First-principles data

At the HSE06 hybrid DFT level, Ca at the Zr position adjacent to Ge at the Zr position in monoclinic zirconia in #14 (remark: the host may rearrange around Ca_Zr–Ge_Zr(0); shallow levels aren't counted) shows a maximum stable charge of 0 e.
According to HSE06 hybrid DFT, Mg on In's site next to interstitial F in bixbyite In2O3 in Ia-3 (remark: Mg_In–F_i(0) can rearrange into a lower defect; Mg_In–F_i can rearrange into a lower defect; shallow levels aren't counted) has a maximum stable charge of 0 e.
According to HSE06 hybrid DFT, O at the C position adjacent to O at the C position in 4H-silicon carbide (remark: O_C–O_C(+4) may not be converged; shallow levels aren't counted) has a maximum stable charge of 4 e.
According to HSE06 hybrid DFT, In at the Hf position adjacent to the Li interstitial in monoclinic hafnium oxide in #14 (remark: shallow levels aren't counted) has a maximum stable charge of 1 e.
At the HSE06 hybrid DFT level, Y at the Al position adjacent to Zn at the Al position in 2H-aluminum nitride (remark: shallow levels aren't counted) shows a maximum stable charge of 1 e and a lowest stable charge state q_min of -1 e.
According to HSE06 hybrid DFT, N at the O position adjacent to the H interstitial in beta-gallium oxide in #12 (remark: N_O–H_i(+5) may not be converged; shallow levels aren't counted) has a maximum stable charge of 5 e.
According to HSE06 hybrid DFT, substitutional Bi adjacent to substitutional Se in diamond cubic silicon (remark: shallow levels aren't counted) has a maximum stable charge of 1 e and a lowest stable charge state q_min of 0 e.
At the HSE06 hybrid DFT level, As on Si's site next to interstitial H in α-quartz SiO2 in P3221 (remark: As_Si–H_i(+2) is lower with its parts further apart; shallow levels aren't counted) shows a maximum stable charge of 2 e.